Calculated properties

WC gives Zn2SSe [P-4m2] a unit cell volume of 165.8 Å³, a number of formula units Z of 2 and a volume per atom of 20.73 Å³.
r2SCAN meta-GGA gives Sr3NiIrO6 [R-3c] a unit cell volume (hexagonal axes) of 885.1 Å³ and a number of atoms in the cell of 66.
r2SCAN meta-GGA predicts that ilmenite AgSbO$_3$ has a conventional cell volume (hexagonal axes) of 414.3 Å³, a number of formula units Z of 6 and a volume per atom of 13.81 Å³.
DFT (PBEsol) gives ordered PdGe$_{0.5}$Si$_{0.5}$ [P2$_1$/m, No. 11] a unit-cell volume (8 atoms) of 121.6 Å³.
BEEF-vdW gives LaCo$_2$Ga [P6$_3$/mmc, No. 194] a conventional cell volume (Z = 2) of 151.0 Å³ and a volume per atom of 18.88 Å³.
r2SCAN meta-GGA gives TiMo$_2$Si$_5$Ge [C2, No. 5] a conventional cell volume (18 atoms) of 248.1 Å³.
r2SCAN0 predicts that CsRbTeF$_6$ [P3, No. 143] has a unit cell volume of 167.2 Å³ and a number of formula units Z of 1.
vdW-DF3-opt2 predicts that NaMg$_5$ [P6/mmm, No. 191] has a conventional cell volume (6 atoms) of 160.6 Å³.
HSE06 hybrid DFT predicts that Ba$_6$ZnAu [I4/mmm, No. 139] has a unit-cell volume (16 atoms) of 790.5 Å³.
r2SCAN+D3(BJ)-ATM predicts that double perovskite Ba$_2$CdTeO$_6$ has a unit cell volume (Z = 4) of 582.0 Å³.
vdW-DF3-opt1 predicts that KTlO [R-3m] has a unit cell volume (hexagonal axes) of 405.6 Å³, a number of atoms in the cell of 18 and a volume per atom of 22.53 Å³.
r2SCAN meta-GGA gives NaBiInF6 [F-43m] a unit cell volume of 717.1 Å³, a number of formula units Z of 4 and a volume per atom of 19.92 Å³.
r2SCAN meta-GGA predicts that BaAg$_2$AlSe$_4$ [I$\bar{4}$2m, No. 121] has a conventional cell volume of 416.8 Å³ and a number of atoms in the cell of 16.
r2SCAN+rVV10 predicts that Rb$_2$SrCeBr$_8$ [P2/m, No. 10] has a unit cell volume (12 atoms) of 477.5 Å³.
DFT (PBEsol) predicts that Be2Sn2P3Sb [P1] (remark: doubtful: it relaxed to a cell whose proportions differ from the given one's by over 8%) has a cell volume (8 atoms) of 170.4 Å³.
r2SCAN meta-GGA predicts that La2NpN4 [Pbam] has a unit cell volume of 224.3 Å³ and a number of formula units Z of 2.